compound & space group & functional & mean atomic volume [Å^3/atom] \\
\hline
Li8GeO3N2 & C2 & r²SCAN & 9 \\